| Formula | Symmetry | System | Theory | Result | observed |
|---|---|---|---|---|---|
| rhombohedral CaTaN<sub>2</sub> | R-3m | - | a learned potential, quasi-harmonic to first order, at constant pressure, on a structure that the potential relaxed and DFT didn't | molar heat capacity C<sub>p</sub> at 300 K using a machine-learning force field 79.2 J/(mol K) | - |
| half-Heusler TaFeSb | F-43m | - | PBEsol, quasi-harmonic to first order, at constant pressure | constant-pressure heat capacity at 300 K calculated with PBEsol 69.6 J/(mol K) | - |
| Al (aluminum) | - | at 10 GPa | DFT-PBE | average linear thermal expansion coefficient at 300 K 12.14 ×10⁻⁶ K⁻¹; thermodynamic Grüneisen parameter γ<sub>th</sub> at 300 K 1.785; isobaric heat capacity C<sub>p</sub> at T = 300 K 22.61 J/(mol K); entropy (298.15 K) 23.06 J/(mol K) | Al (Fm-3m) at ambient pressure: linear thermal expansion coefficient 24 10⁻⁶/K (fibre), Grüneisen parameter 2.1 (from cV/beta extrapolated to 0 K), heat capacity 24.3 J/(mol K) (300 K), standard entropy 28.33 J/(mol K) (298.15 K) |
| MgCu2-type SrAl<sub>2</sub> | Fd-3m | - | PET-OMAD-S (machine-learned potential) | lowest zone-centre optic mode frequency (negative when imaginary) 127.2 cm^-1; average linear thermal expansion coefficient at 300 K 19.75 ×10⁻⁶ K⁻¹; thermodynamic Grüneisen parameter γ<sub>th</sub> at 300 K 1.702; isobaric heat capacity C<sub>p</sub> at T = 300 K 73.02 J/(mol K); entropy (298.15 K) 99.51 J/(mol K) | - |
| orthorhombic LaNi<sub>2</sub>H<sub>7</sub> | Amm2 | - | PET-MAD, harmonic (on a structure that the potential relaxed and DFT didn't) | MLIP ratio of the top to the bottom of the first phonon gap (1 if gapless) 1.13; zero-point vibrational energy (ZPVE) from a machine-learning interatomic potential 142.3 meV atom⁻¹; harmonic lattice entropy at 298 K from ML force field phonons 125 J/(mol K); lattice specific heat C<sub>v</sub> at 298 K (harmonic phonons, ML potential) 108 J/(mol K) | - |
| tetragonal TiVC<sub>2</sub> | P4/mmm | - | DFT-PBEsol | lowest zone-centre optic mode frequency (negative when imaginary) 289.9 cm^-1; average linear thermal expansion coefficient at 300 K 6.502 ×10⁻⁶ K⁻¹; in-plane (⊥ c) coefficient of linear thermal expansion at 300 K 6.845 ×10⁻⁶ K⁻¹; α<sub>c</sub> at 300 K 5.815 ×10⁻⁶ K⁻¹; thermodynamic Grüneisen parameter γ<sub>th</sub> at 300 K 1.850; isobaric heat capacity C<sub>p</sub> at T = 300 K 70.32 J/(mol K) | - |
| hexagonal ScReC<sub>2</sub> | P6<sub>3</sub>/mmc | - | a learned potential, quasi-harmonic to first order, at constant pressure, on a structure that the potential relaxed and DFT didn't | molar heat capacity C<sub>p</sub> at 300 K using a machine-learning force field 68.0 J/(mol K) | - |
| cubic lead fluoride (PbF2) | - | - | DFT-PBEsol | lowest zone-centre optic mode frequency (negative when imaginary) 113.7 cm^-1; average linear thermal expansion coefficient at 300 K 25.83 ×10⁻⁶ K⁻¹; thermodynamic Grüneisen parameter γ<sub>th</sub> at 300 K 2.610; isobaric heat capacity C<sub>p</sub> at T = 300 K 75.12 J/(mol K); entropy (298.15 K) 110.64 J/(mol K) | linear thermal expansion coefficient 29 10⁻⁶/K (cubic, single crystal), Grüneisen parameter 0.8 (fluorite, low-temperature limit), heat capacity 74.28 J/(mol K) (fluorite, 300 K), standard entropy 27.35 cal/(mol K) (β, 298 K) |
| hexagonal Ru<sub>2</sub>Si | P-62m | - | DFT-PBEsol | lowest zone-centre optic mode frequency (negative when imaginary) 89.70 cm^-1; average linear thermal expansion coefficient at 300 K 6.966 ×10⁻⁶ K⁻¹; thermodynamic Grüneisen parameter γ<sub>th</sub> at 300 K 2.015; isobaric heat capacity C<sub>p</sub> at T = 300 K 68.25 J/(mol K); entropy (298.15 K) 81.48 J/(mol K) | - |
| hexagonal lutetium hydroxide (Lu(OH)3) | - | - | r2SCAN, harmonic, at constant volume | harmonic heat capacity C<sub>V</sub> at 298 K (r2SCAN) 107.1 J/(mol K) | - |
| rhombohedral SnGeTe<sub>2</sub> | R-3m | temperature: 300 | PET-OMAD, anharmonic (SCPH), at 300 K (on a structure that the potential relaxed and DFT didn't) | MLIP-based SCPH volume V at T = 300 K 28.74 Å3/atom; S<sub>vib</sub> (300 K, SCPH, MLIP) 190.8 J/(mol K) | - |
| RhTe2 | Pa-3 | element: Te | r2SCAN+rVV10, harmonic, at constant volume | harmonic heat capacity C<sub>V</sub> at 298 K (r2SCAN) 72.0 J/(mol K) | - |
| PbGe | F-43m | - | DFT-PBEsol | average linear thermal expansion coefficient at 300 K 6.212 ×10⁻⁶ K⁻¹; thermodynamic Grüneisen parameter γ<sub>th</sub> at 300 K 0.610; isobaric heat capacity C<sub>p</sub> at T = 300 K 48.64 J/(mol K); entropy (298.15 K) 92.08 J/(mol K) | - |
| trigonal Ga<sub>2</sub>AlSb<sub>3</sub> | P3m1 | - | PET-OMAD-S (machine-learned potential) | entropy (298.15 K) 223.44 J/(mol K) | - |
| hexagonal NaN<sub>3</sub> (sodium azide) | P6<sub>3</sub>/mmc | temperature: 600 | self-consistent phonons (a learned potential corrected by PBEsol, on DFT's structure as the potential relaxed it when warm) | SCPH phonon entropy at 600 K using a machine-learned potential corrected to PBEsol 145.2 J/(mol K) | - |
| GaAlP2 | P3m1 | - | PET-OMAD-S (machine-learned potential) | entropy (298.15 K) 98.52 J/(mol K) | - |